Computed values

RaAl2O4 (I-4) by r²SCAN -> net moment 0.00 μB/atom
lanthanum scandium oxide (LaScO₃) (R3c) by r²SCAN -> net moment 0.00 μB/atom
LaRhTe (F-43m) by r²SCAN+rVV10 -> net moment 0.00 μB/atom
potassium bromoplatinite (K₂PtBr₄) (P4/mmm) by rev-vdW-DF2 -> net moment 0.00 μB/atom
SnCsBrCl₂ (P4/mbm) by r²SCAN+rVV10 -> net moment 0.00 μB/atom
Sn₅Ca₂Sb (P4/mmm) by r²SCAN -> net moment 0.00 μB/atom
VNiLa₂O₆ (R3̄) by r²SCAN+U -> net moment 0.30 μB/atom
Hf₂CaS₄ (R3̄m) by r²SCAN+rVV10 -> net moment 0.00 μB/atom